Compound & Symmetry & Case & Method & Remark & Result \\
\hline
Cu2SiO3 & Cmc2_1 & negative charge carriers (e⁻) & r2SCAN + spin-orbit coupling & - & highest power factor over relaxation time (300 K) 4.0 ×10¹⁰ W/(m K² s); highest power factor over relaxation time (600 K) 11 ×10¹⁰ W/(m K² s); highest power factor over relaxation time (900 K) 20 ×10¹⁰ W/(m K² s) \\
BaInAlF6 & P3m1 & negative charge carriers (e⁻) & r2SCAN + spin-orbit coupling & - & highest power factor over relaxation time (300 K) 17 ×10¹⁰ W/(m K² s); highest power factor over relaxation time (600 K) 41 ×10¹⁰ W/(m K² s); highest power factor over relaxation time (900 K) 55 ×10¹⁰ W/(m K² s) \\
Bi2Se2S & Immm & negative charge carriers (e⁻) & r2SCAN + spin-orbit coupling & The undoped crystal's own electrons and holes change the coefficient by 10 μV/K or more up to 10¹⁸ per cm³ at 300 K, up to 10¹⁹ at 600 K and up to 10²⁰ at 900 K, and the second set's often at heavier doping and lower temperature too. Those values hang on the gap, and on giving electrons and holes the same relaxation time. r2SCAN usually makes a gap too narrow. HSE06 gives these bands a gap of 0.10 eV & highest power factor over relaxation time (with a coefficient of at least 100 microvolt per K, 300 K) 4.3 ×10¹⁰ W/(m K² s); highest power factor over relaxation time (with a coefficient of at least 100 microvolt per K, 600 K) 47 ×10¹⁰ W/(m K² s) \\
dipotassium magnesium dicarbonate (K2Mg(CO3)2) & R-3m & p-type conduction & r2SCAN + spin-orbit coupling & - & highest power factor over relaxation time (300 K) 9.1 ×10¹⁰ W/(m K² s); highest power factor over relaxation time (600 K) 18 ×10¹⁰ W/(m K² s); highest power factor over relaxation time (900 K) 27 ×10¹⁰ W/(m K² s) \\
LaY2In3Te6 & C2/m & p-type conduction & HSE06 + spin-orbit coupling & - & highest power factor over relaxation time (300 K) 1.6 ×10¹⁰ W/(m K² s); highest power factor over relaxation time (600 K) 4.3 ×10¹⁰ W/(m K² s); highest power factor over relaxation time (900 K) 7.5 ×10¹⁰ W/(m K² s) \\
scandium sesquiselenide (Sc2Se3) & C2/m & negative charge carriers (e⁻) & r2SCAN + spin-orbit coupling & The undoped crystal's own electrons and holes change the coefficient by 10 μV/K or more up to 10¹⁸ per cm³ at 900 K, and the second set's often at heavier doping and lower temperature too. Those values hang on the gap, and on giving electrons and holes the same relaxation time. r2SCAN usually makes a gap too narrow. HSE06 gives these bands a gap of 1.24 eV & highest power factor over relaxation time (300 K) 12 ×10¹⁰ W/(m K² s); highest power factor over relaxation time (600 K) 30 ×10¹⁰ W/(m K² s); highest power factor over relaxation time (900 K) 47 ×10¹⁰ W/(m K² s) \\
CaYCuSe3 & Cmcm & holes & HSE06 + spin-orbit coupling & - & highest power factor over relaxation time (with a coefficient of at least 100 microvolt per K, 300 K) 4.4 ×10¹⁰ W/(m K² s) \\
selenium disulphide (SeS2) & P1 & negative charge carriers (e⁻) & r2SCAN + spin-orbit coupling & - & highest power factor over relaxation time (300 K) 8.8 ×10¹⁰ W/(m K² s); highest power factor over relaxation time (600 K) 26 ×10¹⁰ W/(m K² s); highest power factor over relaxation time (900 K) 41 ×10¹⁰ W/(m K² s) \\